First-principles data

r²SCAN predicts that Sc2RuGa2 (C2/m) has an ωp of 2.88 eV, a r.m.s. Fermi speed of 3.85 ×10⁵ m/s, a ρ0 × λ of 26.5 ×10⁻¹⁶ Ω m², a lowest plasma frequency ωp of 1.40 eV, a Drude plasma energy (maximum over directions) of 4.45 eV and a product of resistivity and electron mean free path along the most favourable axis of 12.6 ×10⁻¹⁶ Ω m².
r²SCAN predicts that a random substitutional alloy of Ti2In0.75Al0.25N (P6_3/mmc) has a formation energy of -1.23 eV per atom.